* ZnYGaSe2STe (P1, No. 1): r2SCAN meta-GGA (remark: doubtful: it relaxed to a cell whose proportions differ from the given one's by over 8%) static dielectric constant 13.4
* Cd2Zn4S2TeSe3 (C2, No. 5): r2SCAN meta-GGA static dielectric constant 9.8
* BaCrSeO6 (C2, No. 5): r2SCAN and HSE06 static dielectric constant 12.6
* LuSc3O6 (R3, No. 146): r2SCAN meta-GGA static dielectric constant 17.9